Simulation summary

GGA-PBE run on Ni9BaSi4 [#140] finished: cell volume V (56 atoms) = 723.0 Å³, volume per atom = 12.91 Å³
r2SCAN+SOC run on Mo2W2GeSi7 [#99] finished: cell volume V = 163.1 Å³, number of atoms in the cell = 12, volume per atom = 13.59 Å³